Q: What does r2SCAN shifted to the HSE06 gap give for SmBi2O4Br in #123?
A: The static index of refraction (electronic only) is 2.28, the ε∞ is 5.19, the RI at 589 nm is 2.38, the birefringence in the long-wavelength limit is 0.114, the birefringence at 589 nm is 0.123 and the direct absorption onset at α = 1 μm⁻¹ is 3.08 eV.

Task: estimate the r2SCAN+rVV10 shifted to the HSE06 gap result for Rb2BaPaS4 in #10.
Answer: static index of refraction (electronic only) 2.04, ε∞ 4.14, RI at 589 nm 2.18, birefringence in the long-wavelength limit 0.117, birefringence at 589 nm 0.246 and direct absorption onset at α = 1 μm⁻¹ 2.14 eV

Q: What does r2SCAN+U shifted to the HSE06 gap give for La2ZnNiO6 in #12?
A: The static index of refraction (electronic only) is 2.64, the ε∞ is 6.99, the RI at 589 nm is 3.00, the birefringence in the long-wavelength limit is 0.059, the birefringence at 589 nm is 0.088 and the direct absorption onset at α = 1 μm⁻¹ is 2.74 eV.

Task: estimate the r2SCAN+rVV10 shifted to the HSE06 gap result for C8H6N4 in P-1.
Answer: static index of refraction (electronic only) 1.81, ε∞ 3.29, RI at 589 nm 1.87, birefringence in the long-wavelength limit 0.325, birefringence at 589 nm 0.374 and Abbe's number 20